Within r2SCAN, Ca3Pd3Ga8 [C2/m] is found to have a cell volume of 515.8 Å³ and a number of atoms in the cell of 28.
hydrophilite (calcium chloride) was studied in r2SCAN, where its cell volume V (6 atoms) equals 168.4 Å³.
LiHSO4 [P21/c] was studied in r²SCAN+rVV10, where its unit cell volume (Z = 4) equals 303.5 Å³.
Within r2SCAN, La12Mn2Ag3Zn2 [Immm] is found to have a volume of the unit cell of 1148 Å³ and a number of atoms in the cell of 38.
V₄SnC₂Se [#187] was studied in LDA+U, where its unit cell volume (8 atoms) equals 100.2 Å³.
YCuTe₂ [#8] was studied in PET-MAD-S 1.6 (machine-learned potential), where its volume of the conventional unit cell equals 224.8 Å³ and its number of atoms in the cell equals 8.
Within LDA, Sr₂CaRh [#63] is found to have a conventional cell volume (16 atoms) of 504.0 Å³.
La₂Al₂S [#12] was studied in HSE06, where its cell volume equals 254.5 Å³ and its number of formula units Z equals 2.